r²SCAN+rVV10 run on hexagonal Ba3WN3 (space group P63/m) finished: number of interstitial electrons per formula unit = 0.20
r2SCAN meta-GGA run on tetragonal WBe12 (space group I4/mmm) finished: number of interstitial electrons per formula unit = 12.09
r2SCAN meta-GGA run on hexagonal Y10FeCd3 (space group P63/mmc) finished: number of interstitial electrons per formula unit = 0.53
r2SCAN meta-GGA run on hexagonal Sr2Mg6Sn3 (space group P-62m) finished: number of interstitial electrons per formula unit = 1.24
r2SCAN meta-GGA run on orthorhombic Hf4C2As (space group Cmcm) finished: number of interstitial electrons per formula unit = 0.04
r²SCAN+rVV10 run on La8As4Se3 (space group C2/m) finished: number of interstitial electrons per formula unit = 0.19